[r2SCAN with HSE06 band edges] zinc-blende aluminum monophosphide in F4̄3m, cubic, Alᵢ defect: unpaired electrons (charge +3) = 0.00, unpaired electrons (charge +2) = 1, unpaired electrons (charge +1) = 0.00
[r2SCAN+rVV10] Ba₈As₅Br in I4̄, tetragonal: field gradient Vzz (Br) = 1.54 ×10²¹ V/m², field gradient's asymmetry (Br) = 0.00, quadrupole coupling size (Br) = 11.5 MHz, highest NQR line (Br) = 5.74 MHz
[HSE06 with spin–orbit coupling] La₃PdGa₅O₁₄ in P321, trigonal, n-type conduction (remark: The electrons are so heavy that they may hop rather than move in bands, which the calculation assumes): Seebeck coefficient at 300 K (doping 1e+18 per cm³) = -746 μV/K, Seebeck coefficient at 300 K (doping 1e+19 per cm³) = -547 μV/K, Seebeck coefficient at 300 K (doping 1e+20 per cm³) = -349 μV/K, Seebeck coefficient at 300 K (doping 1e+21 per cm³) = -148 μV/K
[r2SCAN with spin–orbit coupling] KTaB₂O₆ in Pmn2₁, orthorhombic, p-type carriers: Seebeck coefficient at 600 K (doping 1e+18 per cm³) = 772 μV/K, Seebeck coefficient at 600 K (doping 1e+19 per cm³) = 573 μV/K, Seebeck coefficient at 600 K (doping 1e+20 per cm³) = 375 μV/K, Seebeck coefficient at 600 K (doping 1e+21 per cm³) = 176 μV/K
[r2SCAN+D3(BJ)-ATM] YScCS in R3m, (11-20) surface, 8.9 Å film: surface electron affinity = 3.1 eV
[r2SCAN+rVV10] Tl₂B₂Se₇ in C2/c, monoclinic, temperature: 600 K: lattice thermal conductivity within one 100 nm grain (a) = 0.38 W/(m K), lattice thermal conductivity within one 100 nm grain (b) = 0.18 W/(m K), lattice thermal conductivity within one 100 nm grain (c) = 0.28 W/(m K)
[r2SCAN+U] MnAlSiO₅ in Pnnm, orthorhombic: hole mass (along b) = 1.9 m_e, hole mass (along a) = 1.9 m_e, hole mass (along c) = 6.0 m_e
[r2SCAN+rVV10] Rh₂SeSBr₂ in Cm, monoclinic: hole mass (at 3° from [10−1]) = 0.95 m_e, hole mass (along b) = 1.9 m_e, hole mass (at 22° from the normal to the ab plane) = 2.5 m_e